Computed values

TiFe6Ga6 (Immm) / r²SCAN+DMFT at 600 K with a fixed double counting / DMFT-calculated visible light transmission (VLT) through a 10 nm metal layer: 22 % / calculated paramagnetic-state gap in the dynamical mean-field theory calculation of optical properties: 0.0 eV / ratio of DMFT to DFT optical spectral weight up to 0.5 eV: 68 % / optical absorption coefficient α at λ = 5000 nm (DMFT): 25.6 per μm / R(5000 nm) from DMFT: 81 % / flat-surface solar absorptivity calculated by DMFT: 43.2 %
Pd14CuIn (Amm2) / DFT (r2SCAN) / product of resistivity and electron mean free path along the least favourable axis: 15.9 ×10⁻¹⁶ Ω m² / transport spin polarization: 13 %
Ag4Zn7Ga (P-3m1) / DFT (r2SCAN) / n(Ga 4p) per atom summed over filled states: 2.6 / E_F-referenced center of mass of the occupied Ga 4p partial DOS: -4.49 eV
MgCd2ZnSb4 (Pc) / DFT (r2SCAN) / shear modulus: 23 GPa / tensile modulus: 59 GPa
melt-quenched amorphous silicon sodium phosphorus oxide (Si0.64Na0.27P0.09O1.64) / r²SCAN+rVV10 (remark: a learned potential made the glass) / density: 2.337 g/cm^3 / tensile modulus: 51.549 GPa / avg. CN of cations: 4.289 / mean bond length: 1.868 Å / energy of formation from the elements: -2.790 eV per atom
Cd2GeSiBi4 (I-4), at 3 GPa / PET-OMat-S (machine-learned potential) / atomic volume: 33.3 Å³/atom
SrAgMgF6 (P42nm) / hybrid DFT (HSE06) / maximum absolute site-projected moment within Ag spheres: 0.65 Bohr magnetons / maximum absolute site-projected moment within F spheres: 0.10 Bohr magnetons
CsGaBr3 (P21/c) / r²SCAN+rVV10 / effective electron mass at 2° to the a direction: 0.89 m_0 / b-axis electron effective mass: 2.1 m_0 / electron effective mass along a direction 2° from the reciprocal axis c*: 4.4 m_0
Ca2AgZn (P2_1/m) / DFT (r2SCAN) / real relative permittivity (n² − k²) at 633 nm: -10 / Im(ε) at 633 nm: 8.4
ZnIn7 (Fm-3m) / HISS (remark: doubtful) / near-Fermi-level density of states (DOS, window half-width ≈ 0.4 eV): 0.466 states/eV per atom
Fm-3m Au(100) on I-43m Ca4Al6O13(100) / r²SCAN+rVV10 / shortest interatomic distance across the interface: 2.26 Å / interfacial dipole: 1.75 eV
InSnSb (R3m) / r²SCAN+rVV10 (remark: metallic, and in good metals electrons carry most of the heat) / B/G: 1.94 / v_l: 3.15 km s⁻¹ / transverse wave speed c_T: 1.74 km s⁻¹ / mean sound velocity v_m: 1.94 km s⁻¹ / Debye temperature: 188 K / κ_L,min: 0.39 W/m-K
AuHfN (Pmmn) / hybrid DFT (HSE06) / calculated VBM–CBM gap: 0.00 eV
Nb8Ni2PdSb4 (I-42m) / DFT (PBEsol) / bulk modulus K: 169 GPa
Sr3As4 (Fdd2), holes / r²SCAN + SOC (remark: The undoped crystal's own electrons and holes change the coefficient by 10 μV/K or more up to 10¹⁸ per cm³ at 600 K and up to 10¹⁹ at 900 K, and the second set's often at heavier doping and lower temperature too. Those values, of which some even have their sign reversed, hang on the gap, and on giving electrons and holes the same relaxation time. r2SCAN usually makes a gap too narrow. HSE06 gives these bands a gap of 1.12 eV) / Seebeck coefficient S at room temperature and doping concentration 1e+18 cm⁻³: 622 μV K⁻¹ / Seebeck coefficient S at room temperature and doping concentration 1e+19 cm⁻³: 424 μV K⁻¹ / Seebeck coefficient S at room temperature and doping concentration 1e+20 cm⁻³: 230 μV K⁻¹ / Seebeck coefficient S at room temperature and doping concentration 1e+21 cm⁻³: 60 μV K⁻¹
MnTiO3-I / the RPA on the spins' coupling (on r²SCAN+U's orbitals) / E_AFM − E_FM (RPA): -31 meV per magnetic atom